[PET-MAD-S 1.6 (machine-learned potential)] wurtzite InSb: cell volume (Z = 2) = 139.8 Å³, volume per atom = 34.96 Å³